First-principles data

compound & space group & functional & calculated E_g (one spin channel) [eV] \\
\hline
EuTc(PO4)2 & C2/m & HSE06 & 4.27 \\
Ba₂MnScO₆ & Fm-3m & HSE06 & 4.00 \\
lutetium nickelate & Imma & HSE06 & 3.80 \\
TlAg2MnCl6 & P1 & HSE06 & 4.40 \\
Ra₂NiTaO₆ & Fm-3m & HSE06 & 4.47 \\
SrPd₂O₄ & I4₁/a & HSE06 & 3.31 \\
SrNiO3 & Pm-3m & HSE06 & 2.90 \\
KEu₂Cd₂Sb₃ & Pnma & HSE06 & 0.61 \\
Cs₂BaZn₃F₁₂ & R-3m & HSE06 & 8.19 \\
Ba₄SrFe₃O₁₂ & Im-3m & HSE06 & 2.69 \\
MnInSn₂Se₅ & Cmc2₁ & HSE06 & 1.66 \\
SrAu₃Sc₄O₁₂ & Im-3 & HSE06 & 3.66 \\
FeCr2IrO8 & Cmmm & HSE06 & 2.93 \\
V₄SiTe₈ & F-43m & HSE06 & 0.57 \\
ZnMn₂O₆ & P-31m & HSE06 & 4.34 \\
Eu₃MoO₆ & R-3 & HSE06 & 4.76 \\